C2 Co3 O10 Se2 in C2/m, no. 12 by r2SCAN+U => highest spin moment in any atom-centred sphere 2.62 μB
Im-3m Mo (110)/Pbca PdS$_{2}$ (001) interface by r2SCAN+rVV10 with HSE06 band edges (remark: this method failed a lab check: a barrier's change between two metals on one substrate) => n-type barrier height 0.44 eV, p-type barrier height 0.47 eV
CuZr2N in R-3m by DFT-PBEsol => lowest zone-center optical phonon frequency (negative if imaginary) 120.9 cm-1
lanthanum nickel indium sulfide La$_{3}$NiInS$_{7}$ in P6$_{3}$, no. 173 by HSEsol (remark: not the ground state) => calculated maximum bandgap in the neighbourhood of the Fermi energy 2.568 eV, calculated occupied-unoccupied gap 2.568 eV, largest local spin magnetic moment μ$_{spin}$ 1.532 μB